Simulation summary

Q: What does r2SCAN meta-GGA give for SnTi3 in Pmmn (ε_[001] = +1%, uniaxial)?
A: The longest Sn bond length in the first coordination shell is 3.093 angstrom and the mean strain normal to the load axis is -0.256 %.